Simulation summary

DFT-PBE predicts that SrNi2AuGa (P4/nmm) has a unit cell volume (10 atoms) of 188.1 Å³ and a volume per atom of 18.81 Å³.